Computed values

W2Mo5Cr (P2/m) / r2SCAN / sizes of spin moments (with spin-orbit coupling, W) 0.17 μB
Ba2MnZrTe5 (Cmc21) / r2SCAN+rVV10 / sizes of spin moments (with spin-orbit coupling, Mn) 4.23 μB
La2TiPd4Sb3 (P-4m2) / r2SCAN / sizes of spin moments (with spin-orbit coupling, Ti) 0.80 μB / net spin moment (with spin-orbit coupling) 1.15 μB per formula unit
LiAgPuCl6 (P-31c) / r2SCAN+U / sizes of spin moments (with spin-orbit coupling, Pu) 3.71 μB / net spin moment (with spin-orbit coupling) 3.86 μB per formula unit
Mg30CoSnO32 (P4/mmm) / r2SCAN+U / sizes of spin moments (with spin-orbit coupling, Co) 2.50 μB
Rb4Y3PuO8 (R-3m) / r2SCAN+U / sizes of spin moments (with spin-orbit coupling, Pu) 4.23 μB / net spin moment (with spin-orbit coupling) 4.85 μB per formula unit
Rb3Ce2PaSe6 (C2/m) / r2SCAN+rVV10 / sizes of spin moments (with spin-orbit coupling, Ce) 1.12 μB / sizes of spin moments (with spin-orbit coupling, Pa) 1.15 μB / net spin moment (with spin-orbit coupling) 3.85 μB per formula unit
V4Mn3Ir (Pmmm) / r2SCAN / sizes of spin moments (with spin-orbit coupling, Ir) 0.23 μB / net spin moment (with spin-orbit coupling) 0.08 μB per formula unit
CoIr (C2/m) / r2SCAN / sizes of spin moments (with spin-orbit coupling, Co) 1.88 μB / sizes of spin moments (with spin-orbit coupling, Ir) 0.22 μB
MnTeSe4 (P2/m) / r2SCAN+rVV10 / sizes of spin moments (with spin-orbit coupling, Mn) 3.44 μB / net spin moment (with spin-orbit coupling) 3.04 μB per formula unit
LiBi2MnO6 (R3) / r2SCAN+U / sizes of spin moments (with spin-orbit coupling, Mn) 2.53 μB
V2NiPt5 (Pbam) / r2SCAN / sizes of spin moments (with spin-orbit coupling, V) 1.63 μB / sizes of spin moments (with spin-orbit coupling, Ni) 0.60 μB / net spin moment (with spin-orbit coupling) 2.39 μB per formula unit
MnPd3Pt3 (R-3) / r2SCAN / sizes of spin moments (with spin-orbit coupling, Mn) 4.12 μB
weberite-type Gd3TaO7 (C2221) / r2SCAN / sizes of spin moments (with spin-orbit coupling, Gd) 6.82 μB
Na3Pu2SnS6 (C2/m) / r2SCAN / sizes of spin moments (with spin-orbit coupling, Pu) 4.23 μB / net spin moment (with spin-orbit coupling) 8.70 μB per formula unit
AcScPuO6 (P-31c) / r2SCAN+U / sizes of spin moments (with spin-orbit coupling, Pu) 1.96 μB / net spin moment (with spin-orbit coupling) 1.92 μB per formula unit
Y4SnBi2 (I-42d) / r2SCAN+rVV10 / sizes of spin moments (with spin-orbit coupling, Y) 0.25 μB / net spin moment (with spin-orbit coupling) 2.05 μB per formula unit
Li4RhOsO6 (C2) / r2SCAN / sizes of spin moments (with spin-orbit coupling, Os) 1.33 μB
CrPuS3 (Pnma) / r2SCAN / sizes of spin moments (with spin-orbit coupling, Cr) 2.69 μB / sizes of spin moments (with spin-orbit coupling, Pu) 4.60 μB / net spin moment (with spin-orbit coupling) 4.85 μB per formula unit
Cs3PuCl7 (Cm) / r2SCAN+U / sizes of spin moments (with spin-orbit coupling, Pu) 3.68 μB / net spin moment (with spin-orbit coupling) 3.85 μB per formula unit
TiWO4 (P2/m) / r2SCAN+U / sizes of spin moments (with spin-orbit coupling, W) 0.84 μB
AcUPO2 (Cmcm) / r2SCAN / sizes of spin moments (with spin-orbit coupling, U) 1.21 μB
Tl2CuF4 (I4/mmm) / r2SCAN+U / sizes of spin moments (with spin-orbit coupling, Cu) 0.79 μB
NiIr2O6 (P321) / r2SCAN+U / sizes of spin moments (with spin-orbit coupling, Ni) 1.43 μB / sizes of spin moments (with spin-orbit coupling, Ir) 0.49 μB / net spin moment (with spin-orbit coupling) 1.01 μB per formula unit
Rb3U3GeSe8 (R-3m) / r2SCAN+rVV10 / sizes of spin moments (with spin-orbit coupling, U) 2.10 μB / net spin moment (with spin-orbit coupling) 6.67 μB per formula unit
Mn2TiTe6 (C2/m) / r2SCAN+rVV10 / sizes of spin moments (with spin-orbit coupling, Mn) 3.61 μB / sizes of spin moments (with spin-orbit coupling, Ti) 0.20 μB / net spin moment (with spin-orbit coupling) 6.48 μB per formula unit
Ce2PaUN4 (P2/m) / r2SCAN / sizes of spin moments (with spin-orbit coupling, Ce) 0.59 μB / sizes of spin moments (with spin-orbit coupling, U) 1.10 μB
LiNiPt2 (Cmmm) / r2SCAN / sizes of spin moments (with spin-orbit coupling, Ni) 0.75 μB
GaV4Te4Se4 (F-43m) / r2SCAN / sizes of spin moments (with spin-orbit coupling, V) 1.33 μB / net spin moment (with spin-orbit coupling) 5.03 μB per formula unit
MnSb3 (Im-3) / r2SCAN+rVV10 / sizes of spin moments (with spin-orbit coupling, Mn) 3.69 μB
CsCuAmS3 (Cmcm) / r2SCAN+rVV10 / sizes of spin moments (with spin-orbit coupling, Cu) 0.21 μB / sizes of spin moments (with spin-orbit coupling, Am) 5.32 μB / sizes of spin moments (with spin-orbit coupling, S) 0.15 μB / net spin moment (with spin-orbit coupling) 4.86 μB per formula unit
AgNiTe2 (R-3m) / r2SCAN / sizes of spin moments (with spin-orbit coupling, Ni) 0.46 μB / net spin moment (with spin-orbit coupling) 0.51 μB per formula unit